Computed values

Crystal, Symmetry, Theory, Remark, Result
a-Nb-Pb-Te-O (cation ratio Nb:Pb:Te = 26:16:58), -, r2SCAN+rVV10, a learned potential made the glass, density 5.713 g/cm³; Young's modulus 47.792 GPa; mean coordination of the cations 4.810; mean bond length 2.095 Å; formation energy -1.679 eV/atom
Au2CdBi, P4/mmm, DFT (r2SCAN), -, density 13.77 g/cm³; energy above competing phases 118 meV/atom; cohesive energy 2.56 eV/atom; states at Fermi level 0.36 per eV per atom
B1 F6 Rh1, P-1, DFT (r2SCAN), -, density 3.87 g/cm³; energy above competing phases 19 meV/atom; cohesive energy 4.50 eV/atom
MnCuSn, F-43m, DFT (r2SCAN), -, density 7.21 g/cm³; cohesive energy 3.55 eV/atom; states at Fermi level 0.239 per eV per atom